Computed values

| formula | symmetry | system | method | remark | ΔE relative to the FM-initialized calculation [meV per Fe atom] |
|---|---|---|---|---|---|
| Cd3Y4Fe2 | P2/m | AFM, alternating (010) planes | HISS | doubtful: it includes the strain energy of another functional's geometry | 193.4 |